compound	symmetry	method	width of the energy range where the principal components of Re ε differ in sign [eV]	average imaginary part of the interband relative permittivity (800–2500 nm)
La<sub>3</sub>Ni<sub>8</sub>Zn<sub>3</sub>	Immm, #71	r2SCAN	0.00	38
Nb<sub>2</sub>Fe<sub>3</sub>Al	P6<sub>3</sub>/mmc, #194	r2SCAN	0.00	55
ScAg<sub>4</sub>In	P6/mmm, #191	r2SCAN	0.00	36
IrIn<sub>4</sub>S<sub>2</sub>	C2/m, #12	r²SCAN+rVV10	0.22	13
LaNi<sub>2</sub>Ga<sub>5</sub>	Immm, #71	r2SCAN	0.00	32
SrPdGa<sub>3</sub>	I4mm, #107	r2SCAN	0.00	36
Ni5SiBi	P4/mmm	r2SCAN	0.00	49
Rh3Zn5	Cmmm	r2SCAN	0.00	36
Ba<sub>2</sub>Au<sub>4</sub>In<sub>3</sub>Sn	P-4m2, #115	r2SCAN	0.00	39
CaFe<sub>3</sub>Si<sub>2</sub>	P6<sub>3</sub>/mmc, #194	r2SCAN	0.00	21
LaNi<sub>3</sub>Rh<sub>2</sub>	Cmmm, #65	r2SCAN	0.00	54
Nb<sub>4</sub>V<sub>3</sub>Mo<sub>4</sub>	C2/m, #12	r2SCAN	0.00	48